r²SCAN run on Co6Ge2P (space group P-62m) finished: states at the Fermi level per eV per atom of its element (Co 3d) = 0.40, states at the Fermi level per eV per atom of its element (Ge 4s) = 0.020, states at the Fermi level per eV per atom of its element (Ge 4p) = 0.096, states at the Fermi level per eV per atom of its element (P 3p) = 0.058
r²SCAN run on rhombohedral LaMgPt4Ga2 (space group R-3m, No. 166) finished: states at the Fermi level per eV per atom of its element (La 5d) = 0.54, states at the Fermi level per eV per atom of its element (La 4f) = 0.080, states at the Fermi level per eV per atom of its element (Pt 5d) = 0.19, states at the Fermi level per eV per atom of its element (Ga 4s) = 0.060, states at the Fermi level per eV per atom of its element (Ga 4p) = 0.36
r²SCAN run on cubic Fe2Pd (space group Fd-3m, No. 227) finished: states at the Fermi level per eV per atom of its element (Fe 3d) = 0.48, states at the Fermi level per eV per atom of its element (Pd 4d) = 0.21
r²SCAN run on cubic Ca4Pt7Ge6 (space group Im-3m, No. 229) finished: states at the Fermi level per eV per atom of its element (Ca 3d) = 0.29, states at the Fermi level per eV per atom of its element (Pt 5d) = 0.28, states at the Fermi level per eV per atom of its element (Ge 4s) = 0.057, states at the Fermi level per eV per atom of its element (Ge 4p) = 0.42